{"compound": "Ta₃VS₆", "space_group": "P6₃22, No. 182", "method": "DFT (r2SCAN)", "formation energy [eV atom⁻¹]": -1.35}
{"compound": "TmNi2Al3", "space_group": "P6/mmm", "system": "(10-10) surface, ending in half a plane of Al over Ni", "method": "DFT (r2SCAN)", "surface energy γ [J m-2]": 1.82}
{"compound": "Zr₃Al", "space_group": "Pm-3m, No. 221", "method": "PBE0", "net magnetization [μ_B/atom]": 0.00}
{"compound": "Li₂CdSiS₄", "space_group": "I-4, No. 82", "method": "DFT (r2SCAN)", "formation energy [eV atom⁻¹]": -1.13}
{"compound": "Rb₃ZnO₃", "space_group": "C2/m, No. 12", "method": "hybrid DFT (HSE06)", "largest absolute integrated magnetization in any O atomic sphere [μ_B]": 0.41}
{"compound": "RbNa₂Tl₃Cl₆", "space_group": "C2/m, No. 12", "method": "r2SCAN+rVV10 shifted to the HSE06 gap", "n(589 nm) at 48° from the a axis": 1.89, "refractive index along the b axis at 589 nm": 1.90, "refractive index at 589 nm at 34° to the c axis": 1.92}
{"compound": "MgHf₃Pt₂", "space_group": "Pmc2₁, No. 26", "method": "DFT (r2SCAN)", "plasma energy ħω_p [eV]": 2.28, "Fermi-surface rms average of vF [×10⁵ m/s]": 2.62, "bulk resistivity × electron mean free path [×10⁻¹⁶ Ω m²]": 29.0, "smallest intraband plasma frequency [eV]": 1.71, "largest intraband plasma frequency [eV]": 2.92, "resistivity–mean free path product along the best axis [×10⁻¹⁶ Ω m²]": 20.6}
{"compound": "1T-SiTe₂", "method": "r2SCAN+D4", "theoretical energy band gap [eV]": 0.00}
{"compound": "GaSiAsO5", "space_group": "C2/c", "method": "r2SCAN+rVV10", "average volume per atom [Å³/atom]": 13.1}
{"compound": "CaPd₂InGa", "space_group": "P4/nmm, No. 129", "method": "DFT (r2SCAN)", "formation energy [eV atom⁻¹]": -0.73}
{"compound": "ZnAl2Se3S", "space_group": "P1", "system": "at 300 K", "method": "DFT (r2SCAN)", "lattice component of thermal conductivity (κl) [W/(m K)]": 11, "lattice thermal conductivity κ_pure of isotopically pure material [W/(m K)]": 11, "lattice contribution to the thermal conductivity with 100 nm grains [W/(m K)]": 4.5, "lattice thermal diffusivity αL [mm²/s]": 6.7, "CV [MJ/(m³ K)]": 1.59, "heat-capacity-weighted mean anharmonic linewidth relative to frequency (%)": 0.91}
{"compound": "perovskite GdCrO₃", "method": "r2SCAN+U", "Pugh ratio (K/G)": 1.98, "longitudinal sound velocity [km s⁻¹]": 6.66, "transverse elastic wave velocity vt [km s⁻¹]": 3.66, "mean sound velocity vm [km s⁻¹]": 4.08, "ΘD [K]": 543, "lower limit of lattice thermal conductivity [W/(m K)]": 1.6}